MoNS [No. 166] by r2SCAN+rVV10 → density 5.35 g/cm³, energy above competing phases 270 meV/atom, cohesive energy 5.10 eV/atom, states at Fermi level 0.46 per eV per atom
ScVRe intermetallic [No. 74] by PBE → density 9.25 g/cm³, energy above competing phases 33 meV/atom, cohesive energy 5.98 eV/atom, states at Fermi level 1.45 per eV per atom
sodium lutetium hafnium oxide NaLuHf₂O₆ [No. 146] by r2SCAN+rVV10 → density 8.55 g/cm³, energy above competing phases 40 meV/atom, cohesive energy 7.17 eV/atom
La₂Pd₂Pb intermetallic [No. 127] by r²SCAN → density 9.16 g/cm³, energy above competing phases -40 meV/atom, cohesive energy 4.68 eV/atom, states at Fermi level 0.54 per eV per atom
GdPt₂Pb intermetallic [No. 194] by r²SCAN → density 14.67 g/cm³, cohesive energy 5.37 eV/atom, states at Fermi level 0.49 per eV per atom
sodium lutetium fluoride NaLuF₄ [No. 88] by PBE → density 5.69 g/cm³, cohesive energy 5.26 eV/atom
Ba₂InSbO₆ [No. 225] by r²SCAN → density 7.065 g/cm³, mean distance to the nearest neighbour 2.196 Å, lattice constant a 8.296 Å, mean distance from the Sb site to its 6 nearest neighbours 1.990 Å [measured: a = 8.269 Å (cubic, doubled perovskite cell); Ba2InSbO6 (tetragonal): density = 7.33 g/cm³]
U₅C₂PS₂ [No. 160] by r²SCAN → density 11.13 g/cm³, cohesive energy 6.24 eV/atom, states at Fermi level 1.20 per eV per atom
zirconium nickel aluminum silicide Zr₃NiAl₃Si₂ [No. 189] by r²SCAN → density 5.28 g/cm³, energy above competing phases 44 meV/atom, cohesive energy 5.40 eV/atom, states at Fermi level 0.56 per eV per atom
lithium mercury oxide Li₂HgO₂ [No. 166] by r²SCAN → density 6.61 g/cm³, energy above competing phases 48 meV/atom, cohesive energy 3.29 eV/atom
thulium rhodium telluride TmRhTe [No. 216] by PBE → density 9.78 g/cm³, energy above competing phases -70 meV/atom, states at Fermi level 0.01 per eV per atom
cubic LiRhO₂ by r²SCAN → density 6.18 g/cm³, energy above competing phases 8 meV/atom, cohesive energy 4.59 eV/atom
sodium cobalt aluminum oxide Na₅Co₂Al₃O₁₀ [No. 12] by r2SCAN+rVV10 → density 4.25 g/cm³, energy above competing phases 3 meV/atom, cohesive energy 5.12 eV/atom
thulium copper tungsten oxide TmCuW₂O₈ [No. 2] by r²SCAN → density 8.03 g/cm³, energy above competing phases 16 meV/atom
NaSr₄N₂I₃ [No. 166] by r²SCAN → density 4.65 g/cm³, energy above competing phases 23 meV/atom, cohesive energy 3.48 eV/atom
TiTa₂V₃ intermetallic [No. 166] by PBE → density 9.97 g/cm³, cohesive energy 6.30 eV/atom, states at Fermi level 1.64 per eV per atom
cesium sodium manganese arsenide CsNaMn₂As₂ [No. 129] by r2SCAN+rVV10 → density 4.75 g/cm³, energy above competing phases 8 meV/atom, cohesive energy 3.16 eV/atom
cesium titanium oxide Cs₂Ti₂O₅ [No. 166] by r²SCAN → density 4.08 g/cm³, energy above competing phases 89 meV/atom, cohesive energy 5.58 eV/atom
cobalt bromide CoBr₂ [No. 58] by r2SCAN+U+rVV10 → density 5.07 g/cm³, energy above competing phases 61 meV/atom [measured: CoBr2 (hexagonal, P-3m1): density = 4.91 g/cm³ (298 K)]
Rb₂TeS₄ [No. 12] by r2SCAN+rVV10 → density 3.52 g/cm³, energy above competing phases 0 meV/atom, cohesive energy 3.11 eV/atom
Ra₄Cu₃TeO₁₂ [No. 12] by r²SCAN → density 7.75 g/cm³, energy above competing phases 54 meV/atom, cohesive energy 4.39 eV/atom
TaNbH₆As₄O₁₈ [No. 1] by r²SCAN → density 4.15 g/cm³, energy above competing phases 20 meV/atom, cohesive energy 4.63 eV/atom
Ir₂MnAl intermetallic [No. 63] by r²SCAN → density 14.12 g/cm³, energy above competing phases 14 meV/atom, cohesive energy 6.02 eV/atom, states at Fermi level 0.33 per eV per atom
magnesium vanadium oxide MgVO₂ [No. 166] by r2SCAN+rVV10 → density 4.71 g/cm³, cohesive energy 5.76 eV/atom